[DFT (PBEsol)] Nb₂S₂Ta₃ [I4/mmm, No. 139]: unit cell volume = 231.8 Å³, number of formula units Z = 2, volume per atom = 16.56 Å³
[HSE06 hybrid DFT] Be₃(BO₃)(CO₃)(OH) [P1, No. 1]: conventional cell volume (Z = 1) = 116.0 Å³
[PET-OMAD-S (machine-learned potential)] CdK₂SiTe₄ [I4̄2m, No. 121]: conventional cell volume = 509.3 Å³, number of atoms in the cell = 16